Calculated properties

Al3 Pt1 Sc2 (P6_3/mmc) by r²SCAN -> bulk elastic modulus 121 GPa
Hf1 Pt7 (I4/mmm) by r²SCAN -> bulk elastic modulus 252 GPa
C2 Fe1 Y1 (Cc) by r²SCAN -> bulk elastic modulus 162 GPa
Gd3Co2Zn (P4/mmm) by r²SCAN -> bulk elastic modulus 66 GPa
Ag1 F6 Mg1 Zn1 (C2/c) by r²SCAN -> bulk elastic modulus 74 GPa
Cu1 F8 Ni1 (C2/c) by r²SCAN -> bulk elastic modulus 41 GPa
Ba1 Sr1 Zn1 (F-43m) by PET-MAD-S 1.6 (machine-learned potential) -> bulk elastic modulus 11 GPa
Ac1 Na2 S3 Te1 Y1 (Pm) by GGA-PBEsol -> bulk elastic modulus 37 GPa
Ag1 Ga1 Mg2 Te4 (I-42m) by r²SCAN+rVV10 -> bulk elastic modulus 43 GPa
ScInS3 (Cmc21) by r²SCAN+rVV10 -> bulk elastic modulus 40 GPa
F12 Ta2 V1 (P-1) by r²SCAN+U+rVV10 -> bulk elastic modulus 23 GPa
Rh1 Si1 Te3 (R-3) by r²SCAN+rVV10 -> bulk elastic modulus 37 GPa
Hg2 S4 Si1 (I-42m) by r²SCAN+rVV10 -> bulk elastic modulus 39 GPa
La1 P1 Pd2 Si1 (I4mm) by r²SCAN -> bulk elastic modulus 129 GPa
B6 Mg1 Ti2 (P6/mmm) by HSE -> bulk elastic modulus 230 GPa
Ag1 Au1 I2 (P6_3/mmc) by PET-OMAD-S (machine-learned potential) -> bulk elastic modulus 26 GPa